Calculated properties

r²SCAN predicts that CuInSb₂S₅ (Cmc2₁) has a distance to the next valence band of 0.12 eV.
GGA-PBEsol gives ErAlSi2 (P-3m1) a density of 5.475 g/cm³, a mean distance to the nearest neighbour of 2.552 Å, a lattice constant a of 4.071 Å, a lattice constant c of 10.58 Å and a mean distance from the Er site to its 9 nearest neighbours of 2.998 Å.
HSE predicts that strontium at the zirconium position in a-ZrO₂ (mean over sites) (remark: this method missed its lab check; a learned potential made the glass; only 3 of 6 sites gave a value) has a vertical level above valence band (charge -1 to -2) of 3.26 eV and a vertical level below conduction band (charge -1 to -2) of 2.02 eV.
r²SCAN gives Sc₂ZnAl₉ (P4/mmm) a states at the Fermi level of 0.42 per eV per atom.
r2SCAN+rVV10 gives Ba₂AsTe₅ (Cm) a plasma frequency of 3.46 eV, a rms Fermi velocity of 7.69 ×10⁵ m/s, a resistivity times mean free path of 35.3 ×10⁻¹⁶ Ω m², a lowest plasma frequency of 1.10 eV, a highest plasma frequency of 5.23 eV and a resistivity times mean free path along best axis of 18.1 ×10⁻¹⁶ Ω m².
GGA-PBEsol predicts that CuCoSnS4 (Imma) has a volume of 17 Å³ per atom.
r²SCAN gives 119Sn Mössbauer spectroscopy of Mn₄ZnSnC₂ (P6̄m2) an isomer shift against CaSnO3 or SnO2 (Sn) of 2.14 mm/s, a quadrupole splitting (Sn) of 1.28 mm/s, a field gradient Vzz (Sn) of -15.5 ×10²¹ V/m² and a field gradient's asymmetry (Sn) of 0.00.
r²SCAN predicts that Y₅Ni₂Se₂ (Cmce) has a formation energy of -1.0 eV per atom.